First-principles data

| Formula | Space group | Functional | Result |
|---|---|---|---|
| rhombohedral Mg45ScNd12 | R-3m, No. 166 | r2SCAN | cell volume (hexagonal axes, 174 atoms) 4510 Å³ |
| rhombohedral LiRb4H5 | R-3m, No. 166 | PBEsol | cell volume V (hexagonal axes) 661.8 Å³; number of formula units Z 3; volume per atom 22.06 Å³ |